Computed values

Ga4AlN3As2 in Cm; HLE17; density of states within about 0.2 eV of the Fermi energy 0.035 states/eV per atom